formula  space group  theory  remark  total spin moment [μB/formula unit]
K₂LaPuSe₄  P2/m  r²SCAN+rVV10  -  5.00
NbPd₂Zr₃  P4/mmm  DFT-r2SCAN  -  0.44
AcBaMgO₆Ta  I4̄  DFT-r2SCAN  -  0.00
Ti3Te2  I4/mmm  DFT-r2SCAN  -  0.00
ThTe  Fm-3m  DFT-r2SCAN  -  0.00
YU3Bi4  Pm-3m  DFT-r2SCAN  another spin order may be lower  8.87
Ba3Co4Pt4  Cmcm  DFT-PBE  another spin order may be lower  7.25
CoSn₄  Ccce  DFT-r2SCAN  the magnetic order is undecided  0.00
FeRbSe₃Zr  P2₁/m  r²SCAN+rVV10  -  0.00
silicon(II) sulfide  Pnma  r²SCAN+D4  -  0.00
AlB₁₂C₂  Cm  DFT-r2SCAN  -  0.00
MoCoP2  P63/mmc  DFT-r2SCAN  -  0.00
BBr₇F₄GaRb₇  R3m  r²SCAN+rVV10  -  0.00
YbYAl6(BO3)8  R32  DFT-r2SCAN  -  1.00
Be13C5N2  C2  DFT-r2SCAN  -  0.00
Y4TiN5  I4  r²SCANh  -  0.00